Computed values

formula  symmetry  method  remark  result
MnCu2  Pnma, No. 62  DFT (PBEsol)  -  total spin moment per formula unit 0.00 μB
W4Co  I4/m, No. 87  optPBE-vdW  another spin order may be lower  net moment 1.61 μB/formula unit